r2SCAN+rVV10 predicts that Ba11InAs9 (Iba2) has an EFG V_zz (In) of -3.38 ×10²¹ V/m², an In quadrupolar asymmetry parameter η_Q of 0.50, an In quadrupolar coupling constant C_Q (absolute value) of 63.0 MHz and a highest ν_NQR(In) of 10.3 MHz.
DFT (r2SCAN) gives Pt3Zn2Al (No. 164) an EFG V_zz (Zn) of -0.33 ×10²¹ V/m², a Zn quadrupolar asymmetry parameter η_Q of 0.00, a Zn quadrupolar coupling constant C_Q (absolute value) of 0.969 MHz, a highest ν_NQR(Zn) of 0.291 MHz, an EFG V_zz (Al) of 0.51 ×10²¹ V/m² and an Al quadrupolar asymmetry parameter η_Q of 0.00.
DFT (r2SCAN) predicts that ZrTaAs (Pnma) has an EFG V_zz (Zr) of 2.51 ×10²¹ V/m², a Zr quadrupolar asymmetry parameter η_Q of 0.89, a Zr quadrupolar coupling constant C_Q (absolute value) of 10.7 MHz, a highest ν_NQR(Zr) of 2.88 MHz, an EFG V_zz (Ta) of -14.9 ×10²¹ V/m² and a Ta quadrupolar asymmetry parameter η_Q of 0.52.
DFT (r2SCAN) gives SrPtZn6 (No. 123) an EFG V_zz (Sr) of 2.26 ×10²¹ V/m², a Sr quadrupolar asymmetry parameter η_Q of 0.00, a Sr quadrupolar coupling constant C_Q (absolute value) of 16.7 MHz and a highest ν_NQR(Sr) of 2.78 MHz.
r2SCAN+rVV10 gives Ba2GaSbAs (P21/m) an EFG V_zz (Ga) of -6.29 ×10²¹ V/m², a Ga quadrupolar asymmetry parameter η_Q of 0.19, a Ga quadrupolar coupling constant C_Q (absolute value) of 26.0 MHz, a highest ν_NQR(Ga) of 13.1 MHz, an EFG V_zz (Sb) of -19.5 ×10²¹ V/m² and a Sb quadrupolar asymmetry parameter η_Q of 0.95.
r2SCAN+rVV10 predicts that Rb2NiCrSe4 (Fddd) has an EFG V_zz (Rb) of 1.32 ×10²¹ V/m², a Rb quadrupolar asymmetry parameter η_Q of 0.13, a Rb quadrupolar coupling constant C_Q (absolute value) of 4.25 MHz, a highest ν_NQR(Rb) of 2.13 MHz, an EFG V_zz (Ni) of -9.84 ×10²¹ V/m² and a Ni quadrupolar asymmetry parameter η_Q of 0.06.
DFT (r2SCAN) gives Bi2GaTaO7 (Imma) an EFG V_zz (Ga) of -4.60 ×10²¹ V/m², a Ga quadrupolar asymmetry parameter η_Q of 0.74, a Ga quadrupolar coupling constant C_Q (absolute value) of 19.0 MHz, a highest ν_NQR(Ga) of 10.3 MHz, an EFG V_zz (Ta) of 23.0 ×10²¹ V/m² and a Ta quadrupolar asymmetry parameter η_Q of 0.27.
r2SCAN+rVV10 gives (C8H12N2)(C2H2O4) (P-1) an EFG V_zz (N) of -8.31 ×10²¹ V/m², a N quadrupolar asymmetry parameter η_Q of 0.32, a N quadrupolar coupling constant C_Q (absolute value) of 4.11 MHz and a highest ν_NQR(N) of 3.41 MHz.
DFT (r2SCAN) gives MgPd4Sn2 (No. 166) an EFG V_zz (Mg) of -0.18 ×10²¹ V/m², a Mg quadrupolar asymmetry parameter η_Q of 0.00, a Mg quadrupolar coupling constant C_Q (absolute value) of 0.849 MHz, a highest ν_NQR(Mg) of 0.255 MHz, an EFG V_zz (Sn) of 1.36 ×10²¹ V/m² and a Sn quadrupolar asymmetry parameter η_Q of 0.00.
r2SCAN+rVV10 predicts that Ba2Pt2Sb (No. 15) has an EFG V_zz (Ba) of 11.3 ×10²¹ V/m², a Ba quadrupolar asymmetry parameter η_Q of 0.99, a Ba quadrupolar coupling constant C_Q (absolute value) of 64.4 MHz, a highest ν_NQR(Ba) of 37.1 MHz, an EFG V_zz (Sb) of 18.1 ×10²¹ V/m² and a Sb quadrupolar asymmetry parameter η_Q of 0.60.
DFT (r2SCAN) gives LiLaGe (P-62m) an EFG V_zz (Li) of 0.06 ×10²¹ V/m², an EFG V_zz (La) of 12.9 ×10²¹ V/m² and a La quadrupolar asymmetry parameter η_Q of 0.19.
r2SCAN+rVV10 gives Ba2AuTe2F2 (No. 115) an EFG V_zz (Ba) of 5.88 ×10²¹ V/m², a Ba quadrupolar asymmetry parameter η_Q of 0.37, a Ba quadrupolar coupling constant C_Q (absolute value) of 33.5 MHz, a highest ν_NQR(Ba) of 17.1 MHz, an EFG V_zz (Te) of -33.1 ×10²¹ V/m² and a Te quadrupolar asymmetry parameter η_Q of 0.55.
DFT (r2SCAN) gives PuNiAs (No. 194) an EFG V_zz (Ni) of 4.19 ×10²¹ V/m², a Ni quadrupolar asymmetry parameter η_Q of 0.00, a Ni quadrupolar coupling constant C_Q (absolute value) of 16.4 MHz, a highest ν_NQR(Ni) of 8.21 MHz, an EFG V_zz (As) of -3.72 ×10²¹ V/m² and an As quadrupolar asymmetry parameter η_Q of 0.00.
DFT (r2SCAN) predicts that CaY2HfAs4 (No. 10) has an EFG V_zz (Ca) of 0.30 ×10²¹ V/m², a Ca quadrupolar asymmetry parameter η_Q of 0.40, a Ca quadrupolar coupling constant C_Q (absolute value) of 0.292 MHz, a highest ν_NQR(Ca) of 0.061 MHz, an EFG V_zz (Hf) of -8.14 ×10²¹ V/m² and a Hf quadrupolar asymmetry parameter η_Q of 0.22.
r2SCAN+rVV10 gives K3CeY3Se8 (R-3m) an EFG V_zz (Y) of 1.25 ×10²¹ V/m² and an Y quadrupolar asymmetry parameter η_Q of 0.28.
r2SCAN+rVV10 gives Rb3ICl2 (No. 164) an EFG V_zz (I) of 5.57 ×10²¹ V/m², an I quadrupolar asymmetry parameter η_Q of 0.00, an I quadrupolar coupling constant C_Q (absolute value) of 92.7 MHz, a highest ν_NQR(I) of 27.8 MHz, an EFG V_zz (Cl) of -0.55 ×10²¹ V/m² and a Cl quadrupolar asymmetry parameter η_Q of 0.00.